DFT (r2SCAN) gives Na2IrH2F8 (space group C2/m) an EFG tensor eigenvalue Vzz for Na of 0.34 ×10²¹ V/m², an EFG asymmetry parameter η at the Na site of 0.76, an absolute value of eQV_zz/h at the sodium nucleus of 0.858 MHz, a highest nuclear quadrupole resonance frequency of sodium of 0.468 MHz, an EFG tensor eigenvalue Vzz for H of 2.96 ×10²¹ V/m² and an EFG asymmetry parameter η at the H site of 0.00.
DFT (r2SCAN) predicts that Pd1 Si2 Y1 (space group Cmcm, #63) has a formation energy of -0.85 eV per atom.
DFT (r2SCAN) gives the 155Gd Mössbauer effect in Gd6 Np1 O12 (space group R-3, #148) a Gd Mössbauer isomer shift with respect to a source in SmPd3 of 0.53 mm/s, a gadolinium nuclear quadrupole coupling e²Qq of -9.46 mm/s, an EFG tensor eigenvalue Vzz for Gd of -21.5 ×10²¹ V/m² and an EFG asymmetry parameter η at the Gd site of 0.38.
DFT (r2SCAN) predicts that B2 La1 Li1 O6 Rb2 (space group P21/c, #14) has an elastic constant C46 of -0.2 GPa.
r2SCAN+rVV10 gives C13H11BrO2 (space group P21, #4) a C 2p orbital occupancy per atom of 2.7, a normalized first moment of the occupied C 2p projected density of states about the VBM of -5.25 eV, a H 1s orbital occupancy per atom of 0.7, a normalized first moment of the occupied H 1s projected density of states about the VBM of -5.61 eV, an O 2p orbital occupancy per atom of 4.5 and a normalized first moment of the occupied O 2p projected density of states about the VBM of -4.20 eV.
DFT (r2SCAN) predicts that Ge1 N2 S1 Ti4 (space group P-6m2, #187) has a DOS at EF of 0.56 per eV per atom.
DFT (r2SCAN) gives Sr2NiIr2 (space group Immm) a 450 nm reflectance of 47 %, a 550 nm reflectance of 47 %, a 633 nm reflectance of 51 % and a 650 nm reflectance of 52 %.
DFT (r2SCAN) predicts that La2 Pd1 Rh2 (space group Immm, #71) has a Fermi-level DOS projected onto La 5d orbitals (per eV per La atom) of 0.23, a Fermi-level DOS projected onto La 4f orbitals (per eV per La atom) of 0.021, a Fermi-level DOS projected onto Rh 4d orbitals (per eV per Rh atom) of 0.35 and a Fermi-level DOS projected onto Pd 4d orbitals (per eV per Pd atom) of 0.31.